Computed values

[MS0] BeNaAgSnSe4 [I-4, #82]: heat of formation = -0.58 eV/atom
[r2SCAN] Zr2VCrAs2 [Immm, #71]: heat of formation = -0.87 eV/atom
[PET-OMAD-S (machine-learned potential)] Rh2AuIn [P4/mmm, #123]: heat of formation = -0.15 eV/atom
[r2SCAN] IrAsP [P2_1/c, #14]: heat of formation = -0.72 eV/atom